Computed values

Na2Cu2BrClI2 [P3m1] (1 + 1 superlattice) was studied in GW (G0W0 from PBEsol), where its calculated VBM–CBM gap equals 2.51 eV.
Er2Ti2O7 pyrochlore was studied in HSE06 (remark: 4f levels left out), where its calculated VBM–CBM gap equals 4.48 eV.
Within HSE06, PbCl2-type BaCl2 is found to have a calculated VBM–CBM gap of 6.35 eV.
Gd3WO6(BO3) [#173] was studied in r2SCAN, where its calculated VBM–CBM gap equals 3.69 eV.
Within r2SCANh, Ba6SnGeO2 [#51] (2 + 2 superlattice) is found to have a calculated VBM–CBM gap of 0.16 eV.
Within HSE06, C12H32Br2CoO10 [#2] is found to have a calculated VBM–CBM gap of 4.87 eV.
PbTiO3 [#13] was studied in HSE06, where its calculated VBM–CBM gap equals 3.90 eV.
RuRh2Pt [#139] was studied in r2SCAN, where its calculated VBM–CBM gap equals 0.00 eV.
CrPO4 [C2/m] was studied in HSE06, where its calculated VBM–CBM gap equals 4.20 eV.
Cs2Ce2NpS6 [#12] was studied in r2SCAN+rVV10, where its calculated VBM–CBM gap equals 0.15 eV.
C9H8N2O2S [#4] was studied in HSE06, where its calculated VBM–CBM gap equals 4.53 eV.
GeSeS [Pmm2] was studied in HSE06, where its calculated VBM–CBM gap equals 0.90 eV.